Compound  Symmetry  Method  Result
La5MgCu4  P4/mmm  r²SCAN  electric field gradient Vzz at Mg -0.03 ×10²¹ V/m²
orthorhombic CoO2 (cobalt dioxide)  Pnnm, no. 58  r2SCAN+U  electric field gradient Vzz at Co -2.02 ×10²¹ V/m²; asymmetry parameter η of the Co EFG tensor 0.89; size of the Co NMR quadrupolar coupling CQ 20.5 MHz; highest NQR transition frequency for Co 4.03 MHz; electric field gradient Vzz at O 2.76 ×10²¹ V/m²; asymmetry parameter η of the O EFG tensor 0.13
orthorhombic Ag6InSb  Pmm2, no. 25  r²SCAN  electric field gradient Vzz at In 1.13 ×10²¹ V/m²; asymmetry parameter η of the In EFG tensor 0.64; size of the In NMR quadrupolar coupling CQ 21.0 MHz; highest NQR transition frequency for In 3.39 MHz; electric field gradient Vzz at Sb -5.41 ×10²¹ V/m²; asymmetry parameter η of the Sb EFG tensor 0.04
tetragonal MgIn4Sn4  I4/mmm, no. 139  r²SCAN  electric field gradient Vzz at Mg -0.39 ×10²¹ V/m²; asymmetry parameter η of the Mg EFG tensor 0.00; size of the Mg NMR quadrupolar coupling CQ 1.87 MHz; highest NQR transition frequency for Mg 0.562 MHz; electric field gradient Vzz at In 2.47 ×10²¹ V/m²; asymmetry parameter η of the In EFG tensor 0.50
cubic Ra2PtThO6  Fm-3m, no. 225  r²SCAN  electric field gradient Vzz at Ra 0.00 ×10²¹ V/m²; electric field gradient Vzz at Pt 0.00 ×10²¹ V/m²; electric field gradient Vzz at Th 0.00 ×10²¹ V/m²; electric field gradient Vzz at O 9.73 ×10²¹ V/m²; asymmetry parameter η of the O EFG tensor 0.00; size of the O NMR quadrupolar coupling CQ 6.02 MHz
orthorhombic Mg3Ni4Ge4  Immm, no. 71  r²SCAN  electric field gradient Vzz at Ni -2.25 ×10²¹ V/m²; asymmetry parameter η of the Ni EFG tensor 0.38; size of the Ni NMR quadrupolar coupling CQ 8.81 MHz; highest NQR transition frequency for Ni 4.51 MHz
YPd4In2Al  R-3m  r²SCAN  electric field gradient Vzz at Y -2.83 ×10²¹ V/m²; asymmetry parameter η of the Y EFG tensor 0.00; electric field gradient Vzz at In 6.20 ×10²¹ V/m²; asymmetry parameter η of the In EFG tensor 0.00; size of the In NMR quadrupolar coupling CQ 116 MHz; highest NQR transition frequency for In 19.3 MHz
YTa2Fe2  I4/mmm  r²SCAN  electric field gradient Vzz at Y 3.14 ×10²¹ V/m²; asymmetry parameter η of the Y EFG tensor 0.00; electric field gradient Vzz at Ta 23.7 ×10²¹ V/m²; asymmetry parameter η of the Ta EFG tensor 0.00; size of the Ta NMR quadrupolar coupling CQ 1814 MHz; highest NQR transition frequency for Ta 389 MHz
monoclinic Ca2Pd3Sb2  C2/m, no. 12  r²SCAN  electric field gradient Vzz at Ca 1.52 ×10²¹ V/m²; asymmetry parameter η of the Ca EFG tensor 0.24; size of the Ca NMR quadrupolar coupling CQ 1.50 MHz; highest NQR transition frequency for Ca 0.320 MHz; electric field gradient Vzz at Sb -14.4 ×10²¹ V/m²; asymmetry parameter η of the Sb EFG tensor 0.85
USnS4  C2/m  r2SCAN+rVV10  electric field gradient Vzz at Sn -1.62 ×10²¹ V/m²; asymmetry parameter η of the Sn EFG tensor 0.95
tetragonal Y2RuAg  P4/mmm, no. 123  r²SCAN  electric field gradient Vzz at Y -0.36 ×10²¹ V/m²; asymmetry parameter η of the Y EFG tensor 0.00; electric field gradient Vzz at Ru 4.36 ×10²¹ V/m²; asymmetry parameter η of the Ru EFG tensor 0.00; size of the Ru NMR quadrupolar coupling CQ 48.5 MHz; highest NQR transition frequency for Ru 14.5 MHz
trigonal HgAlIO6  P-31c, no. 163  r²SCAN  electric field gradient Vzz at Al 0.67 ×10²¹ V/m²; asymmetry parameter η of the Al EFG tensor 0.00; size of the Al NMR quadrupolar coupling CQ 2.37 MHz; highest NQR transition frequency for Al 0.710 MHz; electric field gradient Vzz at I 2.69 ×10²¹ V/m²; asymmetry parameter η of the I EFG tensor 0.00
orthorhombic TlAlSiO4  Pnma, no. 62  r²SCAN  electric field gradient Vzz at Tl -4.36 ×10²¹ V/m²; asymmetry parameter η of the Tl EFG tensor 0.27; electric field gradient Vzz at Al 0.59 ×10²¹ V/m²; asymmetry parameter η of the Al EFG tensor 0.25; size of the Al NMR quadrupolar coupling CQ 2.11 MHz; highest NQR transition frequency for Al 0.625 MHz
monoclinic Cs2Pa3IrO12  C2/m, no. 12  r²SCAN  electric field gradient Vzz at Cs 0.49 ×10²¹ V/m²; asymmetry parameter η of the Cs EFG tensor 0.07; size of the Cs NMR quadrupolar coupling CQ 0.041 MHz; highest NQR transition frequency for Cs 0.009 MHz
Sc5MnCu4  P4/mmm  r²SCAN  electric field gradient Vzz at Mn -1.32 ×10²¹ V/m²; asymmetry parameter η of the Mn EFG tensor 0.42; size of the Mn NMR quadrupolar coupling CQ 10.5 MHz; highest NQR transition frequency for Mn 3.06 MHz
trigonal HgNpGeI6  P312, no. 149  r2SCAN+rVV10  electric field gradient Vzz at Ge -0.76 ×10²¹ V/m²; asymmetry parameter η of the Ge EFG tensor 0.01; size of the Ge NMR quadrupolar coupling CQ 3.60 MHz; highest NQR transition frequency for Ge 0.601 MHz; electric field gradient Vzz at I -23.5 ×10²¹ V/m²; asymmetry parameter η of the I EFG tensor 0.65
monoclinic SrPb(OH)2Br2  Cm, no. 8  r²SCAN  electric field gradient Vzz at Sr 4.87 ×10²¹ V/m²; asymmetry parameter η of the Sr EFG tensor 0.80; size of the Sr NMR quadrupolar coupling CQ 35.9 MHz; highest NQR transition frequency for Sr 5.66 MHz; electric field gradient Vzz at Pb 20.6 ×10²¹ V/m²; asymmetry parameter η of the Pb EFG tensor 0.95
triclinic NaCaFe2Si4O12  P1, no. 1  r2SCAN+U  electric field gradient Vzz at Na 1.12 ×10²¹ V/m²; asymmetry parameter η of the Na EFG tensor 0.46; size of the Na NMR quadrupolar coupling CQ 2.82 MHz; highest NQR transition frequency for Na 1.46 MHz; electric field gradient Vzz at Ca 4.54 ×10²¹ V/m²; asymmetry parameter η of the Ca EFG tensor 0.58
tetragonal La2Pd4Sn3Ge  P-4m2, no. 115  r²SCAN  electric field gradient Vzz at La 2.51 ×10²¹ V/m²; asymmetry parameter η of the La EFG tensor 0.55; size of the La NMR quadrupolar coupling CQ 12.5 MHz; highest NQR transition frequency for La 2.59 MHz; electric field gradient Vzz at Ge -8.68 ×10²¹ V/m²; asymmetry parameter η of the Ge EFG tensor 0.00
trigonal V4CAs2N  P-3m1, no. 164  r²SCAN  electric field gradient Vzz at N -0.03 ×10²¹ V/m²
rhombohedral Cs5K3I8  R-3m, no. 166  r2SCAN+rVV10  electric field gradient Vzz at K 0.30 ×10²¹ V/m²; asymmetry parameter η of the K EFG tensor 0.94; size of the K NMR quadrupolar coupling CQ 0.444 MHz; highest NQR transition frequency for K 0.252 MHz
Ti4WCo5  P4/mmm  r²SCAN  electric field gradient Vzz at W 3.02 ×10²¹ V/m²; asymmetry parameter η of the W EFG tensor 0.00
monoclinic TaF5 (tantalum pentafluoride)  Cc, no. 9  r2SCAN+rVV10  electric field gradient Vzz at Ta 53.6 ×10²¹ V/m²; asymmetry parameter η of the Ta EFG tensor 0.05; size of the Ta NMR quadrupolar coupling CQ 4107 MHz; highest NQR transition frequency for Ta 880 MHz
hexagonal Y3Cu2In3  P-62m, no. 189  r²SCAN  electric field gradient Vzz at In -9.83 ×10²¹ V/m²; asymmetry parameter η of the In EFG tensor 0.09; size of the In NMR quadrupolar coupling CQ 183 MHz; highest NQR transition frequency for In 30.6 MHz
monoclinic CsLiLaCl5  C2/c, no. 15  r2SCAN+rVV10  electric field gradient Vzz at Cs 8.24 ×10²¹ V/m²; asymmetry parameter η of the Cs EFG tensor 0.09; size of the Cs NMR quadrupolar coupling CQ 0.683 MHz; highest NQR transition frequency for Cs 0.146 MHz; electric field gradient Vzz at Li -0.036 ×10²¹ V/m²; asymmetry parameter η of the Li EFG tensor 0.80
tetragonal MnPd9Cu2  P4/mmm, no. 123  r²SCAN  electric field gradient Vzz at Mn -0.26 ×10²¹ V/m²; asymmetry parameter η of the Mn EFG tensor 0.00; size of the Mn NMR quadrupolar coupling CQ 2.06 MHz; highest NQR transition frequency for Mn 0.618 MHz; electric field gradient Vzz at Cu 0.02 ×10²¹ V/m²
La6Co2In  C2/m  r²SCAN  electric field gradient Vzz at Co 10.2 ×10²¹ V/m²; asymmetry parameter η of the Co EFG tensor 0.16; size of the Co NMR quadrupolar coupling CQ 103 MHz; highest NQR transition frequency for Co 22.1 MHz; electric field gradient Vzz at In 2.64 ×10²¹ V/m²; asymmetry parameter η of the In EFG tensor 0.51
monoclinic C17H15BrF3NO3  P21, no. 4  r2SCAN+rVV10  electric field gradient Vzz at N -3.07 ×10²¹ V/m²; asymmetry parameter η of the N EFG tensor 0.08; size of the N NMR quadrupolar coupling CQ 1.52 MHz; highest NQR transition frequency for N 1.17 MHz; electric field gradient Vzz at Br 74.1 ×10²¹ V/m²; asymmetry parameter η of the Br EFG tensor 0.12
monoclinic Cu2CdSnTe3S  Cm, no. 8  r2SCAN+rVV10  electric field gradient Vzz at Cu -2.00 ×10²¹ V/m²; asymmetry parameter η of the Cu EFG tensor 0.33; size of the Cu NMR quadrupolar coupling CQ 10.7 MHz; highest NQR transition frequency for Cu 5.43 MHz; electric field gradient Vzz at Cd -1.40 ×10²¹ V/m²; asymmetry parameter η of the Cd EFG tensor 0.01
C18H28N2O2  P-1  r2SCAN+rVV10  electric field gradient Vzz at O 14.5 ×10²¹ V/m²; asymmetry parameter η of the O EFG tensor 0.77; size of the O NMR quadrupolar coupling CQ 8.98 MHz; highest NQR transition frequency for O 2.47 MHz; electric field gradient Vzz at N -9.81 ×10²¹ V/m²; asymmetry parameter η of the N EFG tensor 0.06
monoclinic FrBe2F5  C2, no. 5  r²SCAN  electric field gradient Vzz at Fr 9.99 ×10²¹ V/m²; asymmetry parameter η of the Fr EFG tensor 0.72; electric field gradient Vzz at Be -0.33 ×10²¹ V/m²; asymmetry parameter η of the Be EFG tensor 0.13; size of the Be NMR quadrupolar coupling CQ 0.424 MHz; highest NQR transition frequency for Be 0.213 MHz
orthorhombic Pd2AgAu  Imma, no. 74  r²SCAN  electric field gradient Vzz at Ag 2.66 ×10²¹ V/m²; asymmetry parameter η of the Ag EFG tensor 0.14